Computed values

compound & symmetry & case & method & remark & result \\
\hline
LiIn₄Se₅ & P3̄m1, trigonal & - & DFT (r2SCAN) & - & bulk modulus K 21 GPa \\
Ta₈Si₃C & P422, tetragonal & - & MACE-MPA-0 (machine-learned potential) & without LO-TO splitting & highest Γ-point phonon frequency 408 cm^-1 \\
Sr2CaSnTe4 & P2/m & - & hybrid DFT (HSE06) & - & computed band-gap energy 2.3 eV \\
Zr₃IrCoNiAl₃ & P6̄, hexagonal & - & DFT (r2SCAN) & - & volume 16 A^3/atom \\
CsAgTiTe₃ & P2₁/m, monoclinic & - & r2SCAN+rVV10 & - & ΔH_f -0.8 eV/atom \\
laihunite (Fe₃Si₂O₈) & - & - & r2SCAN+U & - & electric field gradient V_zz at Si 2.50 ×10²¹ V/m²; electric field gradient asymmetry η at the silicon nucleus 0.31 \\
Ac(CN2)I & P21/m & - & hybrid DFT (HSE06) & - & computed band-gap energy 3.8 eV \\
RbDy(SO4)2 & Pnna & at 300 K & DFT (r2SCAN) & - & 50% thermal conductivity accumulation frequency 48 cm^-1; 90% thermal conductivity accumulation frequency 129 cm^-1 \\
trirutile LiFe₂F₆ & P4₂nm, tetragonal & - & PBEsol+DMFT at 600 K, paramagnetic & - & largest single-axis instantaneous local moment from dynamical mean-field theory 4.86 μ_B; largest long-lived local moment of the paramagnet along a single axis from dynamical mean-field theory 4.85 μ_B \\
MgCo₂Si(100) surface & P4/mmm, tetragonal & terminated by half a layer of MgSi, with 2 Co beneath & DFT (r2SCAN) & - & work function φ 3.6 eV \\
Na₂In₂SiS₆ & Cc, monoclinic & - & DFT (r2SCAN) & - & K/μ 2.28; longitudinal acoustic velocity 3.63 km/s; shear sound velocity 1.91 km/s; average speed of sound 2.13 km/s; Debye temperature T_D 217 K; minimum lattice thermal conductivity 0.48 W/(m·K) \\
MgRhIr₂B & P4/mmm, tetragonal & - & DFT (r2SCAN) & - & intensity reflection coefficient at 450 nm 55 %; intensity reflection coefficient at 550 nm 56 %; intensity reflection coefficient at 633 nm 53 %; intensity reflection coefficient at 650 nm 53 % \\
Co2In3Ni2 & R3m & - & SevenNet-l3i5 (machine-learned potential) & - & lowest q = 0 optical phonon frequency ν_opt (minus sign if imaginary) 34.77 cm^-1 \\
Mg6Pd5Sn & Immm & - & DFT (r2SCAN) & - & bare plasma frequency ω_pl 6.14 eV; square root of the mean-square Fermi velocity 8.61 ×10⁵ m/s; ρ·λ 11.6 ×10⁻¹⁶ Ω m²; ω_p,min 5.61 eV; maximum plasma frequency 6.54 eV; resistivity–mean free path product along the best axis 10.5 ×10⁻¹⁶ Ω m² \\
a-Mg₀.₇Hf₀.₃O₁.₃/4H-SiC interface & - & - & DFT (r2SCAN) & a learned potential made the glass & dielectric layer mass density 5.459 g/cm3; high-frequency dielectric constant of the insulator 3.300 \\
CuNi₃O₄ & Cmmm, orthorhombic & - & r2SCAN+U & - & Cu root mean square displacement (1D RMSD) at 0 K 0.039 Å; Ni root mean square displacement (1D RMSD) at 0 K 0.038 Å; O root mean square displacement (1D RMSD) at 0 K 0.054 Å \\
SrIn2O4 & Pnma & Sn on In's site, site 4c at 0.08 0.25 0.89, in the growth that favours it most & r2SCAN with HSE06 band edges & further charges may be stable & formation energy (E_F = E_g/2) -1.23 eV \\
CoGa₂O₆ & Pnnm, orthorhombic & no spin & DFT-PBEsol & - & volume 10 A^3/atom \\
Rb₄ClBr₃ & Pm3̄m, cubic & +2.4% uniaxial strain along [110], other dimensions held & DFT-PBEsol & - & lowest q = 0 optical phonon frequency ν_opt (minus sign if imaginary) 31.93 cm^-1 \\
Mn₂S₃ (dimanganese trisulfide) & R3̄, rhombohedral & - & DFT (r2SCAN) & - & mean net atomic charge of Mn from Bader analysis 1.32 e; mean net atomic charge of S from Bader analysis -0.88 e \\
Sc₂VCo₃ & R3̄m, rhombohedral & - & DFT (r2SCAN) & - & ρ(300 K) 17 μΩ-cm \\
Ba₃Ir₂Zn & P2₁/c, monoclinic & - & DFT (r2SCAN) & - & electric field gradient V_zz at Zn -12.1 ×10²¹ V/m²; electric field gradient asymmetry η at the zinc nucleus 0.04; abs(C_Q) for Zn 35.6 MHz; highest NQR transition frequency for Zn 10.7 MHz \\
ZnC4N6 & Pnma & electrons & HSE06 + spin-orbit coupling & - & S (600 K, doping 1e+18 cm⁻³) -716 uV/K; S (600 K, doping 1e+19 cm⁻³) -518 uV/K; S (600 K, doping 1e+20 cm⁻³) -321 uV/K; S (600 K, doping 1e+21 cm⁻³) -136 uV/K \\
Y₅SnTe₅ & C2/m, monoclinic & Ca at an interstitial site (Caᵢ) & r2SCAN+rVV10 & - & interstitial calcium binding energy 1.82 eV; single-Ca insertion potential 0.91 V; change in cell volume induced by one extra calcium atom 6.4 Å³; total magnetic moment of the cell with one extra Ca atom relative to the pristine cell 0.00 μ_B \\
GdMgZn₂ & Fm3̄m, cubic & - & DFT (r2SCAN) & - & Gd-5d N(E_F) per eV per Gd atom 0.63; Gd-4f N(E_F) per eV per Gd atom 0.041; Zn-3d N(E_F) per eV per Zn atom 0.007 \\
CeZnAsN & R3̄m, rhombohedral & - & DFT (r2SCAN) & - & electron density-of-states effective mass 3.5 mₑ; N_C (300 K) 1.6e+20 cm⁻³; E_CB2 − E_CB1 0.16 eV; effective mass of a hole (m*_h) 0.96 mₑ; effective hole mass for density of states calculations 2.4 mₑ; valence band effective density of states N_v at 300 K 9.1e+19 cm⁻³ \\
half-Heusler ScNiBi & - & Sn substituting for Bi (SnBi), in the growth that favours it most & r2SCAN with HSE06 band edges & Its formation energy is below zero at every Fermi level, so either the crystal takes up this defect in bulk, or a competing phase that would limit it isn't listed & formation energy in the 0 charge state with the Fermi level at the valence band maximum -0.42 eV; formation energy in the -1 charge state with the Fermi level at the valence band maximum -0.41 eV \\
Y₆Co₂Zn(101) surface & Immm, orthorhombic & YCo-terminated, with 2 Y beneath & DFT (r2SCAN) & - & work function φ 3.4 eV \\
Na₃SnBi₂ & Pmma, orthorhombic & - & r2SCAN+rVV10, for the best-conducting or the mean polarisation & - & lowest plasmon energy (best-conducting or mean polarization) 3.60 eV \\
LaGaSn & P6/mmm, hexagonal & - & v2-sregTM & - & R(589 nm) 58.34 %; refractive index at 589 nm 2.970; optical constant k at λ = 589 nm 3.571; refractive index at 193 nm 0.859; optical constant k at λ = 193 nm 2.310 \\
Pb₄TiO₆ & Cc, monoclinic & - & DFT (r2SCAN) & - & energy above hull (E_hull) 101 meV per atom; cohesive energy (E_coh) 4.74 eV/atom; volumetric mass density 7.72 g/cm3; formation enthalpy with spin-orbit coupling -1.640 eV/atom \\
Hf(P₂S₆)₂ & I4₁/a, tetragonal & - & DFT (r2SCAN) & - & electric field gradient V_zz at Hf 1.08 ×10²¹ V/m²; electric field gradient asymmetry η at the hafnium nucleus 0.00; abs(C_Q) for Hf 88.0 MHz; highest NQR transition frequency for Hf 18.9 MHz; electric field gradient V_zz at P -3.27 ×10²¹ V/m²; electric field gradient asymmetry η at the phosphorus nucleus 0.60 \\